## CuMg2GaSe4 in I-42m
r2SCAN+rVV10 results
lattice thermal conductivity along a at 300 K by the Boltzmann equation in r2SCAN: 6.23 W/(m K)
lattice thermal conductivity along b at 300 K by the Boltzmann equation in r2SCAN: 6.23 W/(m K)
lattice thermal conductivity along c at 300 K by the Boltzmann equation in r2SCAN: 5.58 W/(m K)
free path beyond which half of the heat is carried at 300 K by the Boltzmann equation in r2SCAN: 87.7 nm
mean lattice thermal conductivity with one isotope of each element at 300 K by the Boltzmann equation in r2SCAN: 6.13 W/(m K)
share of the heat-carrying phonons' scattering that is by four-phonon collisions at 300 K by the Boltzmann equation in r2SCAN: 18.2 %